amorphous ZrO2 with a crystalline Zr3V metal gate; r2SCAN with HSE06 band edges (remark: a learned potential made the glass; doubtful); hole Schottky barrier: 4.204 eV